DFT results

[DFT (r2SCAN)] Co0.75Ni0.25Si [P213], random alloy: mean nearest neighbour distances (Co–Co) = 2.72 Å, mean nearest neighbour distances (Co–Ni) = 2.70 Å, mean nearest neighbour distances (Co–Si) = 2.35 Å, mean nearest neighbour distances (Ni–Ni) = 2.68 Å, mean nearest neighbour distances (Ni–Si) = 2.38 Å
[DFT (r2SCAN)] MnCoGe0.5Si0.5 [Pnma, orthorhombic], randomly substituted solid solution: mean nearest neighbour distances (Mn–Si) = 2.57 Å, mean nearest neighbour distances (Mn–Ge) = 2.60 Å, mean nearest neighbour distances (Co–Si) = 2.26 Å, mean nearest neighbour distances (Co–Ge) = 2.31 Å
[DFT (r2SCAN)] CuIn0.625Al0.375Se2 [I-42d, tetragonal], randomly substituted solid solution: mean nearest neighbour distances (Al–Se) = 2.42 Å, mean nearest neighbour distances (In–Se) = 2.61 Å
[DFT (r2SCAN)] TiIr1.5Pt1.5 [Pm-3m, cubic], randomly substituted solid solution: mean nearest neighbour distances (Ti–Pt) = 2.76 Å, mean nearest neighbour distances (Ti–Ir) = 2.73 Å, mean nearest neighbour distances (Pt–Pt) = 2.76 Å, mean nearest neighbour distances (Pt–Ir) = 2.75 Å, mean nearest neighbour distances (Ir–Ir) = 2.73 Å